r2SCAN meta-GGA predicts that SrCuGaF₆ (C2, No. 5) has an electrons per atom (filled shells, F 2p) of 5.7 and a band centre from the valence band top (filled shells, F 2p) of -6.53 eV. r2SCAN meta-GGA gives Ag₂Sc₂GeO₆ (C2/m, No. 12) an electrons per atom (filled shells, Ag 4d) of 9.7, a band centre from the valence band top (filled shells, Ag 4d) of -2.73 eV, an electrons per atom (filled shells, Sc 3d) of 1.2, a band centre from the valence band top (filled shells, Sc 3d) of -3.63 eV, an electrons per atom (filled shells, Ge 4s) of 0.6 and a band centre from the valence band top (filled shells, Ge 4s) of -8.17 eV. r2SCAN meta-GGA gives Tl₂Cu₂S₃ (Pnma, No. 62) an electrons per atom (filled shells, Tl 6s) of 1.6, a band centre from the valence band top (filled shells, Tl 6s) of -5.72 eV, an electrons per atom (filled shells, Tl 6p) of 1.2, an electrons per atom (filled shells, Cu 3d) of 9.7, a band centre from the valence band top (filled shells, Cu 3d) of -2.12 eV and an electrons per atom (filled shells, S 3p) of 4.7. r2SCAN meta-GGA gives Y₇AuS₅ (Cmcm, No. 63) an electrons per atom (filled shells, Y 4d) of 2.1, an electrons per atom (filled shells, Au 5d) of 9.5, a band centre from the Fermi level (filled shells, Au 5d) of -4.98 eV, an electrons per atom (filled shells, S 3p) of 4.6 and a band centre from the Fermi level (filled shells, S 3p) of -5.46 eV. r2SCAN+rVV10 gives RbScSnCl6 (P312) an electrons per atom (filled shells, Rb 4p) of 6.0, a band centre from the valence band top (filled shells, Rb 4p) of -9.52 eV, an electrons per atom (filled shells, Sc 3d) of 1.5, an electrons per atom (filled shells, Sn 5s) of 2.0, a band centre from the valence band top (filled shells, Sn 5s) of -4.25 eV and an electrons per atom (filled shells, Sn 5p) of 1.3. r2SCAN+U gives YVSbO₆ (Cc, No. 9) an electrons per atom (filled shells, Y 4d) of 1.0, a band centre from the valence band top (filled shells, Y 4d) of -3.98 eV, an electrons per atom (filled shells, V 3d) of 2.9, a band centre from the valence band top (filled shells, V 3d) of -3.39 eV, an electrons per atom (filled shells, Sb 5s) of 0.7 and a band centre from the valence band top (filled shells, Sb 5s) of -8.73 eV. r2SCAN meta-GGA predicts that Ta₃AlC₂ MAX phase has an electrons per atom (filled shells, Ta 5d) of 3.9, a band centre from the Fermi level (filled shells, Ta 5d) of -3.99 eV, an electrons per atom (filled shells, Al 3p) of 2.2, a band centre from the Fermi level (filled shells, Al 3p) of -3.57 eV, an electrons per atom (filled shells, C 2p) of 3.3 and a band centre from the Fermi level (filled shells, C 2p) of -5.14 eV. r2SCAN+rVV10 predicts that C₁₀H₈I₃N₂Sb (P1̄, No. 2) has an electrons per atom (filled shells, Sb 5p) of 2.2, a band centre from the valence band top (filled shells, Sb 5p) of -3.56 eV, an electrons per atom (filled shells, C 2p) of 2.6, a band centre from the valence band top (filled shells, C 2p) of -5.64 eV, an electrons per atom (filled shells, I 5p) of 5.4 and a band centre from the valence band top (filled shells, I 5p) of -1.37 eV. r2SCAN+rVV10 gives La₆CoTe₂ (P6̄2m, No. 189) an electrons per atom (filled shells, La 5d) of 2.4, a band centre from the Fermi level (filled shells, La 5d) of -1.59 eV, an electrons per atom (filled shells, La 4f) of 0.2, a band centre from the Fermi level (filled shells, La 4f) of -1.25 eV, an electrons per atom (filled shells, Co 3d) of 7.9 and a band centre from the Fermi level (filled shells, Co 3d) of -1.48 eV. r2SCAN meta-GGA predicts that Sc₂HfZn₈ (C2/m, No. 12) has an electrons per atom (filled shells, Sc 3d) of 2.4, a band centre from the Fermi level (filled shells, Sc 3d) of -1.82 eV, an electrons per atom (filled shells, Hf 5d) of 3.8, a band centre from the Fermi level (filled shells, Hf 5d) of -1.87 eV, an electrons per atom (filled shells, Zn 3d) of 9.9 and a band centre from the Fermi level (filled shells, Zn 3d) of -7.58 eV. r2SCAN+rVV10 predicts that Cs₃MnZr₇Cl₂₀ (R3̄c, No. 167) has an electrons per atom (filled shells, Cs 5p) of 6.0, a band centre from the valence band top (filled shells, Cs 5p) of -8.66 eV, an electrons per atom (filled shells, Mn 3d) of 5.9, a band centre from the valence band top (filled shells, Mn 3d) of -1.27 eV, an electrons per atom (filled shells, Zr 4d) of 2.7 and an electrons per atom (filled shells, Cl 3p) of 5.4. r2SCAN meta-GGA gives Sr₄MgTi₃O₁₂ (Im3̄m, No. 229) an electrons per atom (filled shells, Ti 3d) of 2.0, a band centre from the Fermi level (filled shells, Ti 3d) of -3.12 eV, an electrons per atom (filled shells, O 2p) of 5.1 and a band centre from the Fermi level (filled shells, O 2p) of -1.98 eV. r2SCAN+rVV10 predicts that Y₃Bi (P4₂/n, No. 86) has an electrons per atom (filled shells, Y 4d) of 2.1, a band centre from the Fermi level (filled shells, Y 4d) of -1.30 eV, an electrons per atom (filled shells, Bi 6s) of 1.6, a band centre from the Fermi level (filled shells, Bi 6s) of -11.49 eV, an electrons per atom (filled shells, Bi 6p) of 3.8 and a band centre from the Fermi level (filled shells, Bi 6p) of -3.19 eV. r2SCAN meta-GGA predicts that K3Na2ReO6 (C2/m) has an electrons per atom (filled shells, K 3p) of 5.9, a band centre from the valence band top (filled shells, K 3p) of -12.33 eV, an electrons per atom (filled shells, Re 5d) of 3.8, a band centre from the valence band top (filled shells, Re 5d) of -4.32 eV, an electrons per atom (filled shells, O 2p) of 5.0 and a band centre from the valence band top (filled shells, O 2p) of -1.63 eV. r2SCAN+U+rVV10 gives K₄Ti₄OI₁₂ (Cm, No. 8) an electrons per atom (filled shells, I 5p) of 5.5 and a band centre from the valence band top (filled shells, I 5p) of -2.33 eV. r2SCAN+rVV10 gives C₃₆H₃₄N₂NiO₆ (P1̄, No. 2) an electrons per atom (filled shells, N 2p) of 2.9, a band centre from the valence band top (filled shells, N 2p) of -5.04 eV, an electrons per atom (filled shells, H 1s) of 0.7, a band centre from the valence band top (filled shells, H 1s) of -6.01 eV, an electrons per atom (filled shells, Ni 3d) of 8.3 and a band centre from the valence band top (filled shells, Ni 3d) of -1.26 eV.